{"formula": "Cd4BeSe5", "sg": "I-4, tetragonal", "case": "(132) facet, Se termination above Cd4BeSe3, from the bulk band edges", "xc": "r2SCAN+rVV10", "surface IP [eV]": 6.0}